r2SCAN and r2SCAN+rVV10 gives MgInAlTe4 (I-4) (remark: signs depend on the cell's orientation) an electrooptic constant r63 of -4.95 pm/V, an electrooptic constant r41 of -3.98 pm/V, an electrooptic constant r13 of 1.32 pm/V and an electrooptic constant r51 of 1.27 pm/V. r2SCAN and r2SCAN+rVV10 predicts that ordered Mg0.75Hg0.25Se (P-43m) (remark: signs depend on the cell's orientation) has an electrooptic constant r41 of -4.48 pm/V. DFT (r2SCAN) gives Y2ScInS6 (R3) (remark: signs depend on the cell's orientation) an electrooptic constant r33 of 2.86 pm/V, an electrooptic constant r22 of -1.42 pm/V, an electrooptic constant r11 of -0.60 pm/V, an electrooptic constant r13 of -0.45 pm/V, an electrooptic constant r41 of -0.31 pm/V and an electrooptic constant r51 of -0.14 pm/V. DFT (r2SCAN) gives CoSbS (P213) (remark: signs depend on the cell's orientation) an electrooptic constant r41 of 0.58 pm/V. r2SCAN and r2SCAN+rVV10 gives Se2S (C2) (remark: signs depend on the cell's orientation) an electrooptic constant r52 of -0.74 pm/V and an electrooptic constant r41 of -0.74 pm/V. r2SCAN and r2SCAN+rVV10 predicts that HfP2Se6 (R3) (remark: signs depend on the cell's orientation) has an electrooptic constant r22 of -1.18 pm/V, an electrooptic constant r33 of -0.59 pm/V, an electrooptic constant r41 of 0.31 pm/V, an electrooptic constant r11 of -0.11 pm/V, an electrooptic constant r51 of 0.07 pm/V and an electrooptic constant r13 of 0.05 pm/V. DFT (r2SCAN) predicts that BaZnTe2O7 (Ama2) (remark: signs depend on the cell's orientation) has an electrooptic constant r23 of 1.32 pm/V, an electrooptic constant r13 of 1.29 pm/V, an electrooptic constant r51 of 0.55 pm/V, an electrooptic constant r42 of 0.52 pm/V and an electrooptic constant r33 of 0.10 pm/V. DFT (r2SCAN) gives Zn2(BO3)(OH) (P21) (remark: signs depend on the cell's orientation) an electrooptic constant r41 of -0.44 pm/V and an electrooptic constant r61 of -0.13 pm/V. r2SCAN and r2SCAN+rVV10 predicts that BaAg2HfS4 (I222) (remark: signs depend on the cell's orientation) has an electrooptic constant r52 of -4.92 pm/V, an electrooptic constant r41 of -3.74 pm/V and an electrooptic constant r63 of -3.58 pm/V. r2SCAN and r2SCAN+rVV10 predicts that La3AsS6 (Cmc21) (remark: signs depend on the cell's orientation) has an electrooptic constant r33 of 14.3 pm/V, an electrooptic constant r23 of 1.09 pm/V, an electrooptic constant r51 of -0.96 pm/V, an electrooptic constant r13 of -0.59 pm/V and an electrooptic constant r42 of 0.21 pm/V. DFT (r2SCAN) gives BaAlSi5O2N7 (P1) (remark: signs depend on the cell's orientation) an electrooptic constant r51 of 1.13 pm/V, an electrooptic constant r62 of 0.60 pm/V, an electrooptic constant r21 of 0.40 pm/V, an electrooptic constant r41 of 0.39 pm/V, an electrooptic constant r53 of 0.38 pm/V and an electrooptic constant r23 of 0.32 pm/V. DFT (r2SCAN) predicts that Bi2ZnPdO6 (R3) (remark: signs depend on the cell's orientation) has an electrooptic constant r13 of 5.82 pm/V, an electrooptic constant r33 of 5.33 pm/V, an electrooptic constant r51 of 4.70 pm/V, an electrooptic constant r11 of -3.85 pm/V, an electrooptic constant r41 of -2.58 pm/V and an electrooptic constant r22 of -0.70 pm/V. r2SCAN and r2SCAN+rVV10 predicts that Rb2S3 (Cmc21) (remark: signs depend on the cell's orientation) has an electrooptic constant r33 of 11.3 pm/V, an electrooptic constant r51 of 7.89 pm/V, an electrooptic constant r13 of 6.30 pm/V, an electrooptic constant r42 of 1.79 pm/V and an electrooptic constant r23 of 1.52 pm/V. DFT (r2SCAN) predicts that Ba2TiOF6 (Cc) (remark: signs depend on the cell's orientation) has an electrooptic constant r33 of 14.4 pm/V, an electrooptic constant r11 of -9.23 pm/V, an electrooptic constant r31 of -8.81 pm/V, an electrooptic constant r51 of 7.80 pm/V, an electrooptic constant r53 of -6.75 pm/V and an electrooptic constant r13 of 5.36 pm/V.